DFT results

- triclinic Ag6Au3Cd2 (210) surface (P-1): DFT (r2SCAN) surface formation energy 0.87 J m⁻²
- monoclinic MoTi3V (112) surface (P2_1/m): DFT (r2SCAN) surface formation energy 2.29 J m⁻²
- orthorhombic N2O3Ti3 (110) surface (Cmcm), outermost layer 2 N, subsurface O: DFT (r2SCAN) surface formation energy 0.96 J m⁻²
- rhombohedral HfN4Zr3 (0001) surface (R-3m), outermost layer half a layer of Zr, subsurface N, Zr and N: DFT (r2SCAN) surface formation energy 2.92 J m⁻²
- ThRhCd2 (Cmcm), (112) surface: DFT (r2SCAN) surface formation energy 1.12 J m⁻²
- U(P2S6)2 (I41/a), (100) surface, ending in PS over S: r2SCAN+rVV10 surface formation energy 0.24 J m⁻²
- tetragonal Pd5Ti3 (111) surface (P4/mmm): DFT-PBEsol surface formation energy 1.90 J m⁻²
- tetragonal CdSb2Sn (113) surface (P-4m2): r2SCAN+rVV10 surface formation energy 0.59 J m⁻²
- orthorhombic As2Ba2Mg (130) surface (Cmc2_1), outermost layer Ba, subsurface Mg: r2SCAN+rVV10 surface formation energy 0.68 J m⁻²
- rhombohedral Fe12Tc (3-1-21) surface (R-3): DFT (r2SCAN) surface formation energy 2.66 J m⁻²
- tetragonal Ca2In2Mg2N (101) surface (I4_1/amd), outermost layer Mg, subsurface CaN, Mg and In: DFT (r2SCAN) surface formation energy 0.74 J m⁻²
- tetragonal IrV8 (110) surface (I4/mmm), slab thickness = 12.6 Å: DFT (r2SCAN) surface formation energy 3.04 J m⁻²
- orthorhombic Mg4Se5Zn (010) surface (Cmc2_1): r2SCAN+rVV10 surface formation energy 0.54 J m⁻²
- orthorhombic Ba2Ge (001) surface (Pnma), outermost layer Ba, subsurface Ge: DFT (r2SCAN) surface formation energy 0.44 J m⁻²
- orthorhombic O5Sn2Zn (100) surface (Cmcm), outermost layer O5Sn2Zn, subsurface O5Sn2Zn: DFT (r2SCAN) surface formation energy 0.96 J m⁻²
- Pd2NiAu (R-3m), (10-10) surface, 4.8 Å film: HISS (remark: doubtful: it includes the strain energy of another functional's geometry) surface formation energy 1.52 J m⁻²
- CaAg2S2 (P-3m1), (11-20) surface, 4.1 Å film: hybrid DFT (HSE06) surface formation energy 0.52 J m⁻²
- Hg2Cd3SeS4 (I-4m2), (100) surface: DFT (r2SCAN) surface formation energy 0.36 J m⁻²
- orthorhombic B2KNaO10Te2 (110) surface (Pna2_1): DFT (r2SCAN) surface formation energy 0.84 J m⁻²
- orthorhombic Ga2SrZn (001) surface (Cmcm), slab thickness = 10.1 Å: MACE-MPA-0 (machine-learned potential) surface formation energy 0.76 J m⁻²
- rhombohedral AlCdSSb (11-20) surface (R3m): r2SCAN+rVV10 surface formation energy 0.59 J m⁻²
- Cr3Al2Ge (P-3m1), (01-11) surface: DFT (r2SCAN) surface formation energy 1.21 J m⁻²
- tetragonal As32Be8Cd7Si16Sr (110) surface (I-4): DFT (r2SCAN) (remark: may be polar) surface formation energy 0.65 J m⁻²
- monoclinic C3In2N6 (100) surface (C2/m): r2SCAN+rVV10 surface formation energy 0.56 J m⁻²
- K3LuF6 (Ia-3), (211) surface: r2SCAN+rVV10 (remark: perhaps lowered by a distortion) surface formation energy 0.59 J m⁻²
- tetragonal SiTi2 (100) surface (I4/mcm), slab thickness = 9.1 Å: DFT (r2SCAN) surface formation energy 2.86 J m⁻²
- orthorhombic NbO3Pb (121) surface (Imma): DFT (r2SCAN) surface formation energy 0.71 J m⁻²
- orthorhombic ZnSnN2 (Pna21), (210) surface: DFT (r2SCAN) surface formation energy 1.68 J m⁻²
- rhombohedral Cr2O11Ta2 (0001) surface (R-3m), non-spin-polarized: r2SCAN+rVV10 surface formation energy 0.20 J m⁻²
- tetragonal CuGaGeTe4 (100) surface (I-4), outermost layer 2 Te, subsurface CuGaGe: r2SCAN+rVV10 surface formation energy 0.49 J m⁻²
- tetragonal AsCuGa2Se2 (001) surface (I-4m2): DFT (r2SCAN) surface formation energy 0.35 J m⁻²
- tetragonal P4SY5 (110) surface (I4/m), slab thickness = 12.5 Å: DFT (r2SCAN) surface formation energy 1.35 J m⁻²